Crystal, Space group, Theory, Calculated electronic band gap [eV]
Hf2TiPt9, P-3m1, HISS, 0.00